Calculated properties

According to r²SCAN+rVV10, La(0001) [P6_3/mmc] on ScAlN2(010) [Pmc2_1] [wurtzite (10-10)] (remark: this method failed a lab check: work of separation) has a work of separation of 1.94 J/m². At the DFT (r2SCAN) level, AlTi2V (Cmcm) shows a states at the Fermi level of 0.56 per eV per atom. At the DFT (r2SCAN) level, a (11-20)-oriented surface of alpha-lithium hexahydroaluminate (outermost layer half a layer of Li, subsurface 2 H, from the bulk band edges) shows a surface ionization energy of 4.80 eV. At the DFT (r2SCAN) level, TlCr3Se5 (C2/m) shows a magnetisation of 0.17 T.